Calculated properties

Calculations on MnAl [Pm-3m] (-0.75% uniaxial strain along [111]) with PBEsol+DMFT yield a γ of 42.78 mJ/(mol K²). Calculations on a-Si0.66N0.34 (3.3 g/cc) with r²SCAN+rVV10 (remark: a learned potential made the glass; the glass is under strong stress) yield a S_vib(300 K) of 1.71 k_B per atom and a vibrational zero-point energy of 90.3 meV per atom.